Task: estimate the PBE result for Ca2H5Ir (P4/nmm).
Answer: unit cell volume 190.9 Å³, number of atoms in the cell 16 and volume per atom 11.93 Å³